Simulation summary

Task: estimate the AM05 result for orthorhombic lanthanum indium selenide (LaInSe$_{2}$) in Pmn2$_{1}$.
Answer: unit-cell volume (Z = 2) 208.1 Å³

Q: What does MACE-MPA-0 (machine-learned potential) give for tetragonal Ir$_{4}$La$_{2}$Si$_{4}$ON in P4/mmm?
A: The unit-cell volume (12 atoms) is 194.9 Å³.

Task: estimate the HSE result for orthorhombic Hg$_{4}$CdSe$_{3}$STe in C222$_{1}$.
Answer: unit-cell volume 1189 Å³ and number of formula units Z 4

Task: estimate the revTPSS result for cubic YB$_{6}$ (yttrium hexaboride) in Pm$\bar{3}$m.
Answer: unit-cell volume (Z = 1) 67.97 Å³